Crystal; Symmetry; Functional; Remark; Result
Ir8CuAg; P4/m; r2SCAN meta-GGA; -; "unit cell volume 142.1 Å³; number of formula units Z 1"
As4 Br4 S3 Se1; Cm; PET-OMat-S+D3(BJ) (machine-learned potential); doubtful: it relaxed to a cell whose proportions differ from the given one's by over 8%; "unit-cell volume 610.9 Å³; number of formula units Z 2"
Mo2 N1; R-3m; DFT (PBEsol); -; "unit cell volume (hexagonal axes) 105.7 Å³; number of atoms in the cell 9; volume per atom 11.74 Å³"
KInI3; R3; HSE06 hybrid DFT; -; unit cell volume (hexagonal axes, Z = 6) 1375 Å³